Simulation summary

We ran r²SCAN+rVV10 on Bi2Sn4Se7 (space group C2/m) and found that its energy of formation is -0.41 eV per atom. When Li substituting for Mg (Li_Mg) in BiMg2O2(PO4) (space group Pnma, No. 62) (4c site (0.41, 0.25, 0.8), most favorable growth conditions for this defect) is calculated with r²SCAN with HSE06 band edges (remark: further charges may be stable), the formation energy with Fermi level in mid gap is 0.36 eV. When the β-(AlxGa1−x)2O3 (x = 0.125)/β-Al0.5In0.25Ga1.25O3 heterojunction grown on β-Ga2O3(−201) is calculated with a dielectric-dependent hybrid + SOC (remark: this method failed a lab check: barrier for holes), the hole barrier from the first layer into the second is -0.160 eV. When the (100) facet of CuZnGaSe3 (space group Cm, No. 8) is calculated with r2SCAN (remark: may be polar), the surface energy is 0.53 J/m².